First-principles data

## Br2Cl4PtTl2 (I4/mmm, No. 139)
r²SCAN+rVV10 results
ΔH_f: -0.9 eV atom⁻¹

## titanium molybdenum sulfide (TiMoS4) (Cm, No. 8), 2D form, layer count 1
PET-OMat-S (machine-learned potential) results
remark: doubtful: it includes the strain energy of another functional's geometry
ΔH_f: -1.0 eV atom⁻¹

## CrF3·3H2O (R3m)
r²SCAN+U+rVV10 results
ΔH_f: -1.7 eV atom⁻¹

## tin lead silicide (Sn2PbSi) (R3m, No. 160)
r²SCAN+rVV10 results
ΔH_f: 0.2 eV atom⁻¹

## yttrium lithium germanide (Y3Li4Ge4) (Immm, No. 71)
hybrid DFT (HSE06) results
ΔH_f: -0.8 eV atom⁻¹

## C24H24MnN6O10 (P-1)
r²SCAN+rVV10 results
ΔH_f: -0.3 eV atom⁻¹

## AlAs4Ga7Sb4 (Pm, No. 6)
r²SCAN+rVV10 results
ΔH_f: -0.3 eV atom⁻¹

## calcium zirconium selenide (CaZrSe3) (Pnma, No. 62)
r²SCAN+rVV10 results
ΔH_f: -1.8 eV atom⁻¹

## orthorhombic Ge2Mo
DFT (r2SCAN) results
ΔH_f: -0.1 eV atom⁻¹

## C3In5P (P63mc, No. 186)
DFT (r2SCAN) results
ΔH_f: 0.6 eV atom⁻¹

## chromium vanadium telluride (CrV2Te6) (C2/m, No. 12)
r²SCAN+rVV10 results
ΔH_f: -0.4 eV atom⁻¹

## Ba2GeO4 (P21/m, No. 11)
DFT (r2SCAN) results
ΔH_f: -2.6 eV atom⁻¹